derived from the RPA on the spins' coupling (on r2SCAN+U's orbitals) run on Ni7(TeO3)6Cl2 (R-3) (remark: too small to rank the orders) finished: ΔE_RPA = E(FM) − E(lowest antiparallel order) = 1.7 meV per magnetic atom
derived from the RPA on the spins' coupling (on r2SCAN+U's orbitals) run on monoclinic MgCo₄(TeO₃)₄Br₂ (#15) (remark: too small to rank the orders) finished: ΔE_RPA = E(FM) − E(lowest antiparallel order) = 4.2 meV per magnetic atom
derived from the RPA on the spins' coupling (on r2SCAN+U's orbitals) run on trigonal Ni₁₆O₁₅(OH)₂ (#164) finished: ΔE_RPA = E(FM) − E(lowest antiparallel order) = 106 meV per magnetic atom